Hf4SSe9Ti in Cm, atomically thin sheet, 2-layer by optB88-vdW => VBM depth below vacuum 5.68 eV
BeN2OSr3 in P4/mmm, (1 1 0) surface plane, 13.2-Å-thick slab by DFT-r2SCAN => VBM depth below vacuum 2.89 eV
ilmenite-type GeO3Zn, (10-14) surface plane, O-terminated, with 2 O beneath, from the bulk band edges by DFT-HSE06 => VBM depth below vacuum 8.85 eV
Au2Br11Cs3 in P21/c, (0 1 0) surface plane, Br-terminated, with a half layer of Br, Br, Cs, Br, Br, Au, a half layer of Br and Cs beneath, from the bulk band edges by DFT-HSE06 => VBM depth below vacuum 8.10 eV
GeTe in P4/m, (110) surface, 13.8 Å film by DFT-HSE06 => VBM depth below vacuum 4.54 eV
B2GaLi3O6 in P-1, (1 0 0) surface plane, O-terminated, with Li2B, O and O beneath, from the bulk band edges by DFT-r2SCAN => VBM depth below vacuum 6.38 eV
ordered Mg0.125Zn0.875O in Cm, (0 2 1) surface plane, MgZn3O4-terminated, with Zn4O4 beneath, from the bulk band edges by DFT-r2SCAN => VBM depth below vacuum 5.87 eV
ordered Ba0.5Sr0.5O in R-3m, (10-14) surface plane by DFT-r2SCAN => VBM depth below vacuum 3.50 eV
NbPO2N2 in I41md, (100) surface by DFT-r2SCAN => VBM depth below vacuum 6.59 eV
O6SnSr2V in P21/c, (0 0 1) surface plane, Sr2O2-terminated, with 2 O beneath, from the bulk band edges by r2SCAN+U => VBM depth below vacuum 2.66 eV
BaBi4Mg5 in P-3m1, (0001) surface plane, terminated by a half layer of Mg, with Bi beneath, from the bulk band edges by DFT-HSE06 => VBM depth below vacuum 4.18 eV
MnNiSe2 in P-3m1, (10-12) surface plane, Se-terminated, with NiMn beneath, from the bulk band edges by DFT-HSE06 => VBM depth below vacuum 5.20 eV
CuGa2O(SeO3)3 in Pmna, (001) surface, ending in O over Se, from the bulk band edges by DFT-HSE06 => VBM depth below vacuum 7.15 eV
BaCuSF in P4/nmm, (100) surface, ending in BaCuSF over BaCuSF, from the bulk band edges by DFT-HSE06 => VBM depth below vacuum 3.68 eV
Cu3O4P in P-3m1, (10-12) surface plane, terminated by 2 O (out of Cu2O2), with Cu, P, a half layer of O, 2 Cu (out of Cu2O2) and O beneath, from the bulk band edges by DFT-r2SCAN => VBM depth below vacuum 5.38 eV
NiO6Si2Zn in C2/c, (0 1 0) surface plane by DFT-r2SCAN => VBM depth below vacuum 6.46 eV